Calculations on ZrO2 [P42/nmc] with r2SCAN+rVV10 yield a maximum M_2 (longitudinal acoustic mode) of 1.40 10⁻¹⁵ s³/kg, a max. Brillouin FOM (n⁷p²/ρv) of 112 10⁻⁹ m² s/kg, a mean refractive index change per unit pressure of 1.19 10⁻³ per GPa and a largest stress-optical coefficient of 4.88 per TPa.
Calculations on In6O12W [R-3] with r2SCAN+rVV10 yield a maximum M_2 (longitudinal acoustic mode) of 1.15 10⁻¹⁵ s³/kg, a max. Brillouin FOM (n⁷p²/ρv) of 71.7 10⁻⁹ m² s/kg, a mean refractive index change per unit pressure of -2.47 10⁻³ per GPa and a largest stress-optical coefficient of 5.90 per TPa.
With r2SCAN+rVV10, we obtain for ordered CuInTe1.5S0.5 [C2] a maximum M_2 (longitudinal acoustic mode) of 79.70 10⁻¹⁵ s³/kg, a max. Brillouin FOM (n⁷p²/ρv) of 2353.6 10⁻⁹ m² s/kg, a mean refractive index change per unit pressure of -30.41 10⁻³ per GPa and a largest stress-optical coefficient of 34.28 per TPa.
With r2SCAN+rVV10, we obtain for β-Bi2O3 a maximum M_2 (longitudinal acoustic mode) of 38.82 10⁻¹⁵ s³/kg, a max. Brillouin FOM (n⁷p²/ρv) of 860.1 10⁻⁹ m² s/kg, a mean refractive index change per unit pressure of 31.20 10⁻³ per GPa and a largest stress-optical coefficient of 9.10 per TPa.